{"formula": "trigonal Ti3NbPb2C2 (titanium niobium lead carbide)", "sg": "P3m1", "xc": "DFT-r2SCAN", "magnetic moment [μB/formula unit]": 0.00}
{"formula": "orthorhombic MnCo3B2 (manganese cobalt boride)", "sg": "Fmm2", "xc": "DFT-r2SCAN", "magnetic moment [μB/formula unit]": 6.55}
{"formula": "cubic NbV intermetallic", "sg": "Pm-3m", "xc": "DFT (LDA)", "remark": "doubtful", "magnetic moment [μB/formula unit]": 0.00}
{"formula": "trigonal ScCuBeP2 (scandium copper beryllium phosphide)", "sg": "P3m1", "xc": "DFT-r2SCAN", "magnetic moment [μB/formula unit]": 0.00}